{"compound": "Rh4TaTi3", "space_group": "#51", "method": "DFT (r2SCAN)", "imaginary dielectric function ε_2 (interband only) at 3 eV": 19, "imaginary dielectric function ε_2 (interband only) at 5 eV": 13}
{"compound": "ScLiSe2", "space_group": "#164", "method": "DFT-PBEsol", "lowest q = 0 optical phonon frequency ν_opt (minus sign if imaginary) [cm⁻¹]": 130.2, "one-third of the trace of the high-frequency dielectric tensor": 9.017, "mean long-wavelength refractive index": 3.003}